Compound & Symmetry & Method & Result \\
\hline
Sc$_{3}$Hf$_{2}$Si$_{3}$ & P6$_{3}$/mcm & r²SCAN & unit-cell volume 306.7 Å³; number of atoms in the cell 16 \\
TiRuIrSn & Imm2 & r2SCAN+D3(BJ)-ATM & unit cell volume 123.7 Å³; number of atoms in the cell 8 \\
Pb$_{2}$CSi & P-4m2 & LDA & unit cell volume 92.03 Å³; number of formula units Z 1; volume per atom 23.01 Å³ \\
ordered In$_{0.75}$Al$_{0.25}$Bi & R3m, No. 160 & HSE & unit-cell volume (hexagonal axes) 882.0 Å³; number of atoms in the cell 24; volume per atom 36.75 Å³ \\
GaB$_{3}$N$_{2}$P$_{2}$ & Cm & rev-vdW-DF2 & volume of the conventional unit cell 164.8 Å³; number of atoms in the cell 16 \\
Li$_{2}$BaTe$_{2}$ & Pnma & r2SCAN+rVV10 & cell volume V (20 atoms) 577.4 Å³ \\
LiH$_{2}$PO$_{3}$S & Cm & MS0 & unit cell volume 192.8 Å³; number of atoms in the cell 16 \\
Mn$_{7}$Co & Im-3m & r²SCAN & cell volume V 222.7 Å³; number of formula units Z 2 \\
Mg$_{3}$HgTeSe$_{3}$ & R3m & r²SCAN & unit cell volume (hexagonal axes) 688.0 Å³; number of formula units Z 3; volume per atom 28.67 Å³ \\
HfTi3Ga2 & Pmc21 & GGA-PBEsol & volume of the unit cell (12 atoms) 204.0 Å³ \\
Sn$_{4}$As$_{3}$ & R-3m & r2SCAN+rVV10 & cell volume (hexagonal axes, 21 atoms) 523.5 Å³ \\
BeO$_{2}$ & Pa-3 & MACE-MPA-0 (machine-learned potential) & cell volume (12 atoms) 86.62 Å³ \\